First-principles data

| formula | space group | case | functional | remark | result |
|---|---|---|---|---|---|
| La<sub>2</sub>MnZnC | P4/mmm, No. 123 | - | DFT (r2SCAN) | - | d(log moment)/d(log volume) 0.85; bulk modulus 69.7 GPa |
| MgCoCl4 | P2/m | - | hybrid DFT (HSE06) | - | calculated band gap 4.34 eV |
| AgSnGe<sub>2</sub>Te<sub>4</sub> | P2/m, No. 10 | -0.75% uniaxial deformation along [010] | DFT (r2SCAN) | - | unit-cell parameter a 7.368 angstrom; b 4.206 angstrom; c-axis length 7.399 angstrom; crystal density 6.758 g/cm³; mean nearest-neighbour distance 2.973 angstrom; minimum first-shell distance around Te 2.939 angstrom |
| Sr<sub>2</sub>CeZrN<sub>4</sub> | P2/c, No. 13 | superlattice with a 2 + 2 repeat | hybrid DFT (HSE06) | - | crystal density 6.141 g/cm³; mean nearest-neighbour distance 2.361 angstrom; unit-cell parameter a 6.268 angstrom; b 6.981 angstrom; c-axis length 6.039 angstrom; conventional unit-cell parameter β 108.8 degrees |
| Sr<sub>2</sub>AgIn<sub>3</sub>Al<sub>4</sub> | P-4m2, No. 115 | - | DFT (r2SCAN) | - | absorption cross section per unit volume of a small sphere in water from 400 to 700 nm 11 μm²/μm³; absorption cross section per unit volume of a small sphere in water from 700 to 1350 nm 5.3 μm²/μm³ |
| VGeAs | I4mm, No. 107 | - | DFT (LDA) | - | wavenumber of the lowest-lying optical phonon at the Brillouin zone centre (negative if imaginary) 169.1 cm-1 |
| Pd<sub>2</sub>PtAl | Fmmm, No. 69 | - | DFT (r2SCAN) | - | C44 70.7 GPa; C55 62.6 GPa; C66 92.5 GPa |
| Sc3ZnC | Pm-3m | - | DFT (r2SCAN) | - | wavenumber of the lowest-lying optical phonon at the Brillouin zone centre (negative if imaginary) 117.7 cm-1 |
| LaGd<sub>3</sub>Ta<sub>12</sub>O<sub>36</sub>(110) | Cm, No. 8 | - | DFT (r2SCAN) | - | surface energy per unit area 1.25 J/m2 |
| YIn<sub>3</sub>S<sub>6</sub> | P2<sub>1</sub>/m, No. 11 | antisite S on the In sublattice (SIn), 2e site (0.6, 0.25, 0.17) | r2SCAN with HSE06 band edges | - | ZPL position for electron capture by a center of charge +1 1.00 eV; relaxation energy for electron capture in charge state +1 0.93 eV; avg. phonon energy (e⁻ capture at q = +1) 15 meV; HR factor S, lower limit (e⁻ capture, charge state +1) 60.8; classical electron capture barrier for charge state +1 0.00 eV |
| CuAu | Pm-3m, No. 221 | - | DFT (r2SCAN) | - | calculated band gap 0.00 eV |
| CsMnC<sub>3</sub>N<sub>3</sub> | Fm-3m, No. 225 | - | PBEsol+SOC | - | DOS within ~0.4 eV of E<sub>F</sub> 0.233 states/eV per atom; max. atomic spin moment m<sub>s</sub> 1.442 Bohr magnetons; maximum absolute local orbital moment 0.037 Bohr magnetons |
| Ga<sub>2</sub>SiTe | I-42d, No. 122 | - | PBEsol+D3 | doubtful | electron effective mass 0.16 m_e |
| Ba<sub>2</sub>Pt<sub>6</sub>GaSb | C2/m, No. 12 | - | DFT (r2SCAN) | - | Ga quadrupolar coupling magnitude 44.1 MHz; position of the highest-frequency peak in the gallium NQR spectrum 22.1 MHz; V<sub>zz</sub> at the Sb nucleus -5.53 ×10²¹ V/m²; EFG asymmetry parameter η at the Sb site 0.48; Sb quadrupolar coupling magnitude 72.7 MHz; position of the highest-frequency peak in the antimony NQR spectrum 20.9 MHz |
| ω-niobium metal | - | +1.5% uniaxial deformation along [1-100] | DFT (r2SCAN) | without LO-TO splitting | maximum zone-center phonon frequency (no LO-TO splitting) 196 cm-1 |
| La<sub>5</sub>IrSi<sub>2</sub> | Pnma, No. 62 | - | DFT (r2SCAN) | - | average volume per atom 29.0 A^3/atom |
| CaMg<sub>2</sub>Ni | Cmcm, No. 63 | - | DFT (r2SCAN) | - | reflectance at a wavelength of 450 nm 69 %; reflectance at a wavelength of 550 nm 68 %; reflectance at a wavelength of 633 nm 66 %; reflectance at a wavelength of 650 nm 65 % |
| NaTeO<sub>2</sub>Cl | P2<sub>1</sub>/m, No. 11 | - | DFT (r2SCAN) | - | electron effective mass along [010] 0.31 m_e; electron effective mass m<sub>e</sub>* at 3° to [10−1] 1.2 m_e; electron effective mass m<sub>e</sub>* at 15° to [101] 3.6 m_e |
| SnV<sub>4</sub>Se<sub>8</sub> | C2/m, No. 12 | - | hybrid DFT (HSE06) | - | calculated band gap 0.00 eV |
| Cs<sub>2</sub>AuBi | Cmcm, No. 63 | +3% biaxial strain parallel to (100), zero out-of-plane strain | DFT (LDA) | - | calculated minimum direct band gap 0.406 eV |
| RhPtIn<sub>4</sub> | P4/mmm, No. 123 | - | DFT (r2SCAN) | - | modulus of rigidity (G) 31.3 GPa; elastic modulus (E) 85.5 GPa; ν 0.37; crystal density 9.76 g/cm³; bulk modulus 107 GPa; Ranganathan–Ostoja-Starzewski anisotropy index 0.02 |
| ordered ZnSn<sub>0.5</sub>Ge<sub>0.5</sub>P<sub>2</sub>(001) | I-4, No. 82 | top layer a half-occupied layer of P, then ZnSn, from the bulk band edges | hybrid DFT (HSE06) | - | surface ionization potential 5.66 eV |
| ZnSnSiO5 | P-1 | - | r2SCAN+rVV10 | - | crystal density 5.19 g/cm³; energy above the convex hull of competing phases 40 meV atom⁻¹; cohesive energy per atom 5.29 eV per atom |
| MgFeInO<sub>4</sub> | Imma, No. 74 | temp. 300 K | r2SCAN+U | - | κ<sub>lat</sub> (a axis) 19 W/mK; lattice thermal conductivity κ<sub>l</sub> in the b direction 21 W/mK; c-axis lattice thermal conductivity 19 W/mK |